With HSE, we obtain for the niobium molybdenum chromium carbide NbMoCr₂C₂ in P4mm a unit cell volume of 66.00 Å³ and a number of atoms in the cell of 6. Calculations on GdFeCo2B2 in Cmmm with r²SCAN yield a unit-cell volume of 134.0 Å³ and a number of formula units Z of 2.